CaCuO7P2 [P-1]
functional: DFT-r2SCAN
nearest neighbours (P–O): 1.50 Å
nearest neighbours (Cu–O): 1.93 Å
nearest neighbours (Ca–O): 2.31 Å

LiScS2 [R-3m]
functional: DFT-r2SCAN
nearest neighbours (Sc–S): 2.58 Å
nearest neighbours (Li–S): 2.65 Å

AlMo14Nb [Cmmm]
functional: DFT-r2SCAN
nearest neighbours (Mo–Mo): 2.69 Å
nearest neighbours (Mo–Al): 2.73 Å
nearest neighbours (Nb–Mo): 2.73 Å

Zr2PtAu3 [P4mm]
functional: DFT-r2SCAN
nearest neighbours (Zr–Au): 2.83 Å
nearest neighbours (Zr–Pt): 2.85 Å
nearest neighbours (Pt–Au): 2.87 Å
nearest neighbours (Au–Au): 2.90 Å